DFT results

compound  space group  system  functional  remark  result
ThAg2Na2Se4  #12  -  r²SCAN+rVV10  -  hole mass (along b) 0.29 m_e; hole mass (at 17° from c) 2.2 m_e; hole mass (at 17° from the normal to the bc plane) 4.2 m_e
HgRb2F5  #15  -  r2SCAN  -  calculated least direct gap 0.36 eV; calculated band gap with spin-orbit coupling 0.38 eV
VSn2TlCl8  #2  -  r²SCAN+U+rVV10  -  magnetic moment 0.17 μB/atom
PrNO5H2  #4  -  r²SCAN+rVV10  -  nearest neighbours (H–O) 0.97 Å; nearest neighbours (N–O) 1.22 Å; nearest neighbours (Pr–O) 2.45 Å
AgNi6Y12  #204  -  r2SCAN  -  field gradient Vzz (Y) -3.60 ×10²¹ V/m²; field gradient Vzz (Ni) 5.91 ×10²¹ V/m²; field gradient's asymmetry (Ni) 0.92; quadrupole coupling size (Ni) 23.2 MHz; highest NQR line (Ni) 13.1 MHz
Al3CoSc3Ge2  #189  -  r2SCAN  -  formation energy -0.77 eV/atom
In2BiLiO6  #146  -  r2SCAN  -  energy above hull 36 meV/atom; cohesive energy 4.13 eV/atom; density 7.13 g/cm³; formation energy with spin-orbit coupling -1.514 eV/atom
ordered Hf0.5Zr0.5O2  #7  Mg_Hf–La_Zr center, ordered mixed crystal  PBE0  the host may rearrange around La_Zr–Mg_Hf(-1); the host may rearrange around Mg_Hf(0)  binding energy (positive if they attract) (La_Zr(-1) + Mg_Hf(0) → La_Zr–Mg_Hf(-1)) 1.05 eV
Sc2PtCu2  Immm  -  r2SCAN  -  field gradient Vzz (Sc) 1.83 ×10²¹ V/m²; field gradient's asymmetry (Sc) 0.03; quadrupole coupling size (Sc) 9.72 MHz; highest NQR line (Sc) 2.08 MHz; field gradient Vzz (Cu) 9.03 ×10²¹ V/m²; field gradient's asymmetry (Cu) 0.32
C7H8N2O2  P-1  -  r²SCAN+rVV10  -  distance to the next valence band 0.03 eV
Ga3Dy  #194  -  r2SCAN  -  mean Bader basin volume (Dy) 16.9 Å³; mean Bader basin volume (Ga) 19.5 Å³
GeS/MoTe2 heterobilayer  -  -  r²SCAN+rVV10  -  binding energy 19.5 meV/Å²; spacing 3.48 Å; interface dipole 0.0891 eV
C15H12N6OPbS2  P-1  -  r²SCAN+rVV10  -  elastic constant (C24) 10.4 GPa; elastic constant (C25) 0.6 GPa; elastic constant (C26) 3.4 GPa; elastic constant (C34) 8.9 GPa; elastic constant (C35) -3.2 GPa; elastic constant (C36) 0.7 GPa
(100) ordered Ga0.8Al0.2As surface  #82  9.0 Å thick film  PBEsol  -  surface energy 0.97 J/m2
Ba7In3O2  Cmmm  -  r2SCAN  metallic, and in good metals electrons carry most of the heat  bulk over shear modulus 1.88; longitudinal sound speed 3.19 km/s; transverse sound speed 1.78 km/s; mean sound speed 1.98 km/s; Debye temperature 183 K; minimum lattice thermal conductivity 0.36 W/(m K)
Sn2Mg5Si2  #64  -  r2SCAN  -  colour CIELAB (L*) 83; colour CIELAB (a*) 2; colour CIELAB (b*) -2; colour CIELAB (C*) 3